Computed values

HSE06 gives a disordered solid solution of CuAl(S₀.₈₉₃Se₀.₁₀₇)₂ (I4̄2d) a gap from the valence-band maximum to the conduction-band edge at zone-boundary k = (0, 0, 1) of 3.21 eV.

HSE06 gives a random alloy of MoSe0.233Te1.767 (P63/mmc) a K-point conduction-band edge measured from the valence-band top of 1.38 eV.